{"compound": "Bi2Mn2Ca", "space_group": "P21/m", "method": "SevenNet-l3i5 (machine-learned potential)", "remark": "not the ground state", "conventional cell volume [Å³]": 254.4, "number of atoms in the cell": 10, "volume per atom [Å³]": 25.44}
{"compound": "hcp Ag", "method": "r²SCAN", "conventional cell volume [Å³]": 34.65, "number of atoms in the cell": 2}
{"compound": "CaSn2S3", "space_group": "P-3m1", "method": "r²SCAN+rVV10", "conventional cell volume [Å³]": 144.9, "number of atoms in the cell": 6}
{"compound": "SnAs", "space_group": "I4/mmm", "method": "PET-OMAD-S (machine-learned potential)", "conventional cell volume [Å³]": 93.11, "number of atoms in the cell": 4, "volume per atom [Å³]": 23.28}
{"compound": "Ga5Y3O12", "space_group": "Ia-3d", "method": "r²SCAN", "conventional cell volume (160 atoms) [Å³]": 1853}
{"compound": "A15 PbNb3", "space_group": "Pm-3n", "method": "PBEsol", "conventional cell volume [Å³]": 148.9, "number of formula units Z": 2, "volume per atom [Å³]": 18.61}
{"compound": "Cu4Hf3Si4", "space_group": "Immm", "method": "r²SCAN", "conventional cell volume (22 atoms) [Å³]": 318.6, "volume per atom [Å³]": 14.48}
{"compound": "Hg5MgS2Te4", "space_group": "P3m1", "method": "MACE-MPA-0 (machine-learned potential)", "conventional cell volume (Z = 1) [Å³]": 400.5}
{"compound": "WTiS3Se", "space_group": "R3m", "method": "r²SCAN+rVV10", "conventional cell volume (hexagonal axes) [Å³]": 346.1, "number of formula units Z": 3, "volume per atom [Å³]": 19.23}
{"compound": "IrTaSi", "space_group": "F-43m", "method": "PBEsol", "conventional cell volume [Å³]": 205.2, "number of atoms in the cell": 12}
{"compound": "Al8Cu4Th", "space_group": "I4/mmm", "method": "r²SCAN", "conventional cell volume (26 atoms) [Å³]": 400.9}
{"compound": "YbAgCs2Cl6", "space_group": "Fm-3m", "method": "r²SCAN+rVV10", "conventional cell volume (40 atoms) [Å³]": 1170}
{"compound": "HfPt2O6", "space_group": "P-31m", "method": "SevenNet-0 (machine-learned potential)", "conventional cell volume [Å³]": 104.9, "number of formula units Z": 1, "volume per atom [Å³]": 11.65}
{"compound": "NaN", "space_group": "I-4m2", "method": "r²SCAN", "conventional cell volume [Å³]": 113.4, "number of atoms in the cell": 8}
{"compound": "RbCsCl", "space_group": "R3m", "method": "vdW-DF3-opt2", "conventional cell volume (hexagonal axes) [Å³]": 497.8, "number of formula units Z": 3}
{"compound": "HfZr3Pt2", "space_group": "P4mm", "method": "PBEsol", "conventional cell volume [Å³]": 115.4, "number of formula units Z": 1}
{"compound": "LaCaAsS", "space_group": "R3m", "method": "PET-OMAD-S (machine-learned potential)", "conventional cell volume (hexagonal axes, 12 atoms) [Å³]": 311.9}
{"compound": "AlBN2", "space_group": "P3m1", "method": "PBE", "conventional cell volume [Å³]": 66.52, "number of atoms in the cell": 8}
{"compound": "Cs2BrCl", "space_group": "R-3m", "method": "r²SCAN+rVV10", "conventional cell volume (hexagonal axes) [Å³]": 530.2, "number of formula units Z": 3}
{"compound": "CoZrP2", "space_group": "P4/nmm", "method": "r²SCAN", "conventional cell volume (8 atoms) [Å³]": 114.1}
{"compound": "WSeTe", "space_group": "P-6m2", "method": "rev-vdW-DF2", "conventional cell volume [Å³]": 137.5, "number of formula units Z": 2, "volume per atom [Å³]": 22.92}
{"compound": "MgO", "method": "PET-OMAD-S (machine-learned potential)", "conventional cell volume (Z = 4) [Å³]": 75.07, "volume per atom [Å³]": 9.384}
{"compound": "L11 CuAu", "method": "r²SCAN+SOC", "conventional cell volume (hexagonal axes, 6 atoms) [Å³]": 88.40}
{"compound": "Ba4Ga4SnSe12", "space_group": "P-421c", "method": "AM05", "conventional cell volume (Z = 2) [Å³]": 1220}